Simulation summary

r2SCAN+rVV10 with HSE06 band edges gives AlSb(111)B (F-43m) on an Al5C3N(0001) (P6_3/mmc) substrate a valence band lineup (AlSb measured from Al5C3N) of 1.86 eV and a conduction band lineup (AlSb measured from Al5C3N) of 1.11 eV. r2SCAN+rVV10 with HSE06 band edges gives Ge2As2Te5(0001) (P-3m1) on an Al2O3(0001) (R-3c) substrate a valence band lineup (Ge2As2Te5 measured from Al2O3) of 1.90 eV and a conduction band lineup (Ge2As2Te5 measured from Al2O3) of -5.85 eV. r2SCAN+rVV10 with HSE06 band edges gives P-4m2 InGaAs2(100) [zincblende (110)] on P-4m2 AlInAs2(112) [zincblende (110)], fit 4 (remark: not checked against measurements) a valence band lineup (InGaAs2 measured from AlInAs2) of 0.31 eV and a conduction band lineup (InGaAs2 measured from AlInAs2) of -0.53 eV. r2SCAN+rVV10 with HSE06 band edges predicts that BiNbO4(100) (Pnna) on a SnO2(101) (P4_2/mnm) substrate, lattice match 2 has a valence band lineup (BiNbO4 measured from SnO2) of 0.899 eV and a conduction band lineup (BiNbO4 measured from SnO2) of 2.19 eV. r2SCAN+rVV10 with HSE06 band edges gives YCrO3(100) (Pnma) on a LaAlO3(110) (Pm-3m) substrate a valence band lineup (YCrO3 measured from LaAlO3) of 0.703 eV and a conduction band lineup (YCrO3 measured from LaAlO3) of 0.267 eV. r2SCAN+rVV10 with HSE06 band edges gives NaI(110) (Fm-3m) on an Ag2ZnSnS4(110) (I-42m) substrate a valence band lineup (NaI measured from Ag2ZnSnS4) of -0.50 eV and a conduction band lineup (NaI measured from Ag2ZnSnS4) of 2.65 eV. r2SCAN+rVV10 with HSE06 band edges predicts that LiBr(100) (Fm-3m) on a Dy2O2Te(101) (I4/mmm) substrate (remark: 4f levels left out) has a valence band lineup (LiBr measured from Dy2O2Te) of -2.87 eV and a conduction band lineup (LiBr measured from Dy2O2Te) of 1.60 eV. r2SCAN+rVV10 with HSE06 band edges gives Fd-3m ZnFe2O4(100) on I-42m Cu2CdSiTe4(001) a valence band lineup (ZnFe2O4 measured from Cu2CdSiTe4) of -1.59 eV and a conduction band lineup (ZnFe2O4 measured from Cu2CdSiTe4) of 0.154 eV. r2SCAN+rVV10 with HSE06 band edges predicts that RbErS2(10-14) (R-3m) on an InGaZnO4(11-20) (R3m) substrate (remark: 4f levels left out) has a valence band lineup (RbErS2 measured from InGaZnO4) of 1.08 eV and a conduction band lineup (RbErS2 measured from InGaZnO4) of 1.25 eV. r2SCAN+rVV10 with HSE06 band edges predicts that Ia-3 Y2O3(110) on R-3 ZnTiO3(10-14) has a valence band lineup (Y2O3 measured from ZnTiO3) of 0.27 eV and a conduction band lineup (Y2O3 measured from ZnTiO3) of 1.19 eV. r2SCAN+rVV10 with HSE06 band edges gives Pmc21 InGaN2(010) [wurtzite (10-10)] on Pna21 MgSiN2(010) a valence band lineup (InGaN2 measured from MgSiN2) of 0.166 eV and a conduction band lineup (InGaN2 measured from MgSiN2) of -3.83 eV. r2SCAN+rVV10 with HSE06 band edges gives CdSnAs2(101) (I-42d) on a GaN(110) (F-43m) substrate a valence band lineup (CdSnAs2 measured from GaN) of 1.39 eV and a conduction band lineup (CdSnAs2 measured from GaN) of -1.42 eV. r2SCAN+rVV10 with HSE06 band edges gives ZnSe(110) (F-43m) on an Al2TiO5(010) (Cmcm) substrate a valence band lineup (ZnSe measured from Al2TiO5) of 2.60 eV and a conduction band lineup (ZnSe measured from Al2TiO5) of 0.220 eV. r2SCAN+rVV10 with HSE06 band edges gives PbSe(100) (Fm-3m) on an YCuS2(100) (Pnma) substrate a valence band lineup (PbSe measured from YCuS2) of 1.11 eV. r2SCAN+rVV10 with HSE06 band edges predicts that AgAlTe2(101) (I-42d) on a ThNiSn(110) (F-43m) substrate has a valence band lineup (AgAlTe2 measured from ThNiSn) of -0.85 eV and a conduction band lineup (AgAlTe2 measured from ThNiSn) of 0.88 eV. r2SCAN+rVV10 with HSE06 band edges predicts that La2Hf2O7(110) (Fd-3m) on an YNiBi(110) (F-43m) substrate has a valence band lineup (La2Hf2O7 measured from YNiBi) of -4.81 eV and a conduction band lineup (La2Hf2O7 measured from YNiBi) of 0.87 eV. r2SCAN+rVV10 with HSE06 band edges gives CuAlS2(110) (I-42d) on a SiC2N4(110) (Pn-3m) substrate a valence band lineup (CuAlS2 measured from SiC2N4) of 2.26 eV and a conduction band lineup (CuAlS2 measured from SiC2N4) of -0.16 eV. r2SCAN+rVV10 with HSE06 band edges predicts that CuBr(110) (F-43m) on a CuInS2(110) (I-42d) substrate (remark: this method missed its lab check) has a valence band lineup (CuBr measured from CuInS2) of -0.49 eV and a conduction band lineup (CuBr measured from CuInS2) of 0.51 eV. r2SCAN+rVV10 with HSE06 band edges gives InGaSb2(100) (P-4m2) [zincblende (110)] on a Bi2Al4O9(010) (Pbam) substrate a valence band lineup (InGaSb2 measured from Bi2Al4O9) of 3.01 eV and a conduction band lineup (InGaSb2 measured from Bi2Al4O9) of -0.74 eV. r2SCAN+rVV10 with HSE06 band edges predicts that ZrO2(110) (P2_1/c) on a Sr4P2O(101) (I4/mmm) substrate, lattice match 2 has a valence band lineup (ZrO2 measured from Sr4P2O) of -2.71 eV and a conduction band lineup (ZrO2 measured from Sr4P2O) of 0.587 eV. r2SCAN+rVV10 with HSE06 band edges gives SrMoO4(001) (I4_1/a) on a LiCoO2(10-14) (R-3m) substrate a valence band lineup (SrMoO4 measured from LiCoO2) of -1.98 eV and a conduction band lineup (SrMoO4 measured from LiCoO2) of -1.06 eV. r2SCAN+rVV10 with HSE06 band edges predicts that Bi4Ge3O12(110) (I-43d) on a CdS(110) (F-43m) substrate has a valence band lineup (Bi4Ge3O12 measured from CdS) of -0.816 eV. r2SCAN+rVV10 with dielectric-dependent hybrid r2SCAN band edges predicts that F-43m ZnSe(110) on P-4m2 Ga2AsP(112) [zincblende (110)], fit 2 (remark: not checked against measurements) has a valence band lineup (ZnSe measured from Ga2AsP) of -1.00 eV and a conduction band lineup (ZnSe measured from Ga2AsP) of -0.09 eV. r2SCAN+rVV10 with HSE06 band edges gives PbI2(0001) (P6_3mc) on a KSmS2(10-14) (R-3m) substrate (remark: 4f levels left out) a valence band lineup (PbI2 measured from KSmS2) of -1.12 eV and a conduction band lineup (PbI2 measured from KSmS2) of -2.02 eV. r2SCAN+rVV10 with HSE06 band edges gives Zn3Mo2O9(001) (P2_1/m) on a GaAs(111)B (F-43m) substrate a valence band lineup (Zn3Mo2O9 measured from GaAs) of -2.69 eV and a conduction band lineup (Zn3Mo2O9 measured from GaAs) of 0.408 eV. r2SCAN+rVV10 with HSE06 band edges predicts that MgF2(110) (P4_2/mnm) on a TiO2(110) (P4_2/mnm) substrate has a valence band lineup (MgF2 measured from TiO2) of -2.97 eV and a conduction band lineup (MgF2 measured from TiO2) of 3.29 eV. r2SCAN+rVV10 with HSE06 band edges predicts that ZnRh2O4(110) (Fd-3m) on an InP(110) (F-43m) substrate has a valence band lineup (ZnRh2O4 measured from InP) of -0.655 eV and a conduction band lineup (ZnRh2O4 measured from InP) of 0.897 eV. r2SCAN+rVV10 with HSE06 band edges predicts that CdCl2(0001) (R-3m) on an InPO4(010) (Cmcm) substrate has a valence band lineup (CdCl2 measured from InPO4) of 1.06 eV and a conduction band lineup (CdCl2 measured from InPO4) of 1.40 eV. r2SCAN+rVV10 with HSE06 band edges gives MgCN2(01-12) (R-3m) on a Sm2O2Se(01-11) (P-3m1) substrate (remark: 4f levels left out) a valence band lineup (MgCN2 measured from Sm2O2Se) of -1.62 eV and a conduction band lineup (MgCN2 measured from Sm2O2Se) of 0.44 eV. r2SCAN+rVV10 with HSE06 band edges predicts that ZnSnAs2(110) (I-42d) on a WS2(0001) (P6_3/mmc) substrate has a valence band lineup (ZnSnAs2 measured from WS2) of 0.32 eV and a conduction band lineup (ZnSnAs2 measured from WS2) of -0.54 eV. r2SCAN+rVV10 with HSE06 band edges predicts that ZnSiAs2(110) (I-42d) on an AlP(110) (F-43m) substrate (remark: not checked against measurements) has a valence band lineup (ZnSiAs2 measured from AlP) of 1.04 eV and a conduction band lineup (ZnSiAs2 measured from AlP) of 0.47 eV. r2SCAN+rVV10 with HSE06 band edges gives GeTe(11-20) (R3m) on a HfO2(110) (Fm-3m) substrate a valence band lineup (GeTe measured from HfO2) of 4.39 eV and a conduction band lineup (GeTe measured from HfO2) of -0.34 eV.